Crystal & Space group & Case & Method & Remark & Result \\
\hline
CoIn₃Ni₂ & P-3m1, #164 & - & r²SCAN & - & density of states within about 0.2 eV of the Fermi level 0.386 states/eV per atom; spin polarisation near the Fermi level -24.15 %; largest spin moment on one atom 1.538 μB \\
C₁₈Si₁₇ & R3, #146 & - & r2SCAN, of the electrons alone, at long wavelengths & - & refractive index 2.581; birefringence 0.041 \\
CeCs₂Cu₂Se₄ & C2/m, #12 & - & HSE & - & calculated band gap 1.13 eV \\
CdI2-type hafnium disulfide & - & S(2p) photoemission peak, reference: 2H-TaS2, in space group 194 & r²SCAN & - & binding energy from the valence band top 160.61 eV; binding energy shift -0.20 eV; initial state part of the shift -0.82 eV; screening part of the shift 0.62 eV \\
Ag₃Cs₃P₂ & R-3m, #166 & - & SevenNet-0 (machine-learned potential) & - & formation energy -0.32 eV/atom \\
GaIn₆Mg₂ & C2/m, #12 & - & r²SCAN & - & permittivity at 633 nm (ε1) -44; permittivity at 633 nm (ε2) 18 \\
Bi4Ge3O12 & I-43d & Ge vacancy & HSE & - & transition level above valence band (+3/+2) 1.14 eV; transition level below conduction band (+3/+2) 3.81 eV; transition level above valence band (+2/0) 1.55 eV; transition level below conduction band (+2/0) 3.41 eV; transition level above valence band (0/-1) 1.73 eV; transition level below conduction band (0/-1) 3.22 eV \\
Au₅CdLi₂ & I4/mmm, #139 & - & r²SCAN & - & nearest neighbours (Au–Au) 2.87 Å; nearest neighbours (Au–Cd) 2.87 Å; nearest neighbours (Li–Au) 2.87 Å \\
MgPb₃Se₄ & P4/mmm, #123 & - & r²SCAN & - & lowest optical phonon at the zone centre (negative if imaginary) -97.43 cm⁻¹ \\
Cl₂Fe₂OS₂Sr₂ & I4/mmm, #139 & +1% uniaxial deformation along [001] & HSE & doubtful & calculated band gap 1.88 eV \\
La₂NiO₆Zr & R-3, #148 & - & r²SCAN & not the ground state; doubtful & hole mass (harmonic mean over directions) 1.002 m_e \\
lead titanate & Amm2, #38 & - & r²SCAN & - & hole mass (harmonic mean over directions) 0.495 m_e \\
GeSe₈Ti₄ & R-3m, #166 & - & r2SCAN + spin-orbit coupling & - & magnetic anisotropy constant -0.079 MJ/m³; magnetic anisotropy energy -0.037 meV per magnetic atom; spin magnetisation 0.07 T \\
CaCo2O4 & Pnma & Y on Ca's site & HSE & further charges may be stable & transition level above valence band (+1/0) 2.55 eV; transition level below conduction band (+1/0) 1.00 eV \\
CCo₂InRu & P4/mmm, #123 & - & r²SCAN & - & colour CIELAB (L*) 76; colour CIELAB (a*) 1; colour CIELAB (b*) 9; colour CIELAB (C*) 9 \\
Cr5Co3P4 & Pm & double counting: fixed, bands: r2scan, kelvin: 600 & r2SCAN+DMFT at 600 K with a fixed double counting & - & magnetic ions' share of the states at the poorer edge of the gap by DMFT, taken as 0 if there is no gap or a wide band sets it 0.00 % \\
Ga₃Mo₂Zn₉ & P-3m1, #164 & - & r²SCAN & - & superconducting gap 0.021 meV; London penetration depth 55 nm; coherence length 4700 nm; Sommerfeld coefficient with phonon enhancement 11 mJ/(K² mol of formula units); states of both spins at Fermi level 0.24 per eV per atom; plasma energy 4.2 eV \\
La3GeN & Pm-3m & - & r2SCAN+rVV10 & metallic, and in good metals electrons carry most of the heat & bulk over shear modulus 1.78; longitudinal sound speed 4.56 km/s; transverse sound speed 2.58 km/s; mean sound speed 2.87 km/s; Debye temperature 292 K; minimum lattice thermal conductivity 0.63 W/(m K) \\
CaCrO₃ (010) & Pnma, #62 & terminated by O over Cr, from the bulk band edges & r2SCAN+U & - & surface electron affinity 5.28 eV \\
Au4Al & I4/m & neutral Al-on-Au antisite, 25-atom cell, Au-rich & HSE & doubtful: it includes the strain energy of another functional's geometry & formation energy 0.59 eV \\
dinickel boride (111) & Fm-3m, #225 & film thickness 8.3 Å & HSE & doubtful: it includes the strain energy of another functional's geometry & surface energy 1.70 J/m2 \\
In₄Mg₃Sc & I4/mmm, #139 & - & r²SCAN & - & quadrupole coupling size (In) 118 MHz; highest NQR line (In) 18.1 MHz \\
barium zincate & Pna2₁, #33 & - & r²SCAN & - & electron mass (along a) 0.33 m_e; electron mass (along b) 0.40 m_e; electron mass (along c) 0.44 m_e \\
HfO₂ with a crystalline NbTiN₂ overlayer, interfacial oxygen 2 nm⁻² & - & - & r²SCAN & a learned potential made the glass & work function of the parted electrode 4.537 eV; unrelaxed work of separation 3.129 J/m² \\